Simulation summary

Crystal; Space group; Theory; Result
NaLi₂Se₉; Imm2; r2SCAN+D3(BJ)-ATM; "cell volume V 569.9 Å³; number of atoms in the cell 24"
Sr4H3F5; P-43m; DFT-PBEsol; unit-cell volume (Z = 1) 192.2 Å³
ZrGe; Cmcm; OFR2; "unit-cell volume 147.7 Å³; number of formula units Z 4"
Ag₂CO₃ (silver carbonate); P6₃/mmc; PET-OMAD-S+D3(BJ) (machine-learned potential); "cell volume V 155.3 Å³; number of formula units Z 2; volume per atom 12.95 Å³"